Computed values

With r2SCAN+rVV10, we obtain for monoclinic RbKSiTe₂S (C2/m) a field gradient Vzz (Rb) of -2.92 ×10²¹ V/m², a field gradient's asymmetry (Rb) of 1, a quadrupole coupling size (Rb) of 9.43 MHz, a highest NQR line (Rb) of 5.44 MHz, a field gradient Vzz (K) of -1.03 ×10²¹ V/m² and a field gradient's asymmetry (K) of 0.91.

Calculations on orthorhombic Ba₂SrS₃ (Immm) with r2SCAN+rVV10 yield an elastic constant (C11) of 84.5 GPa, an elastic constant (C12) of 17.2 GPa, an elastic constant (C13) of 43.4 GPa, an elastic constant (C22) of 110 GPa, an elastic constant (C23) of 17.7 GPa and an elastic constant (C33) of 86.1 GPa.